Crystal; Symmetry; Theory; Result
Ta2ZrSi6; C222; PBEsol; bulk modulus 178 GPa
Sc15C19; P4/mnc; r2SCAN; average volume per atom 12.2 Å³ per atom